First-principles data

At the hybrid DFT (HSE06) level, a (0001)-oriented zirconium(IV) sulfide surface [P6$_{3}$mc] (top layer S, then Zr, from the bulk band edges) shows a conduction band minimum below the vacuum level of 5.07 eV.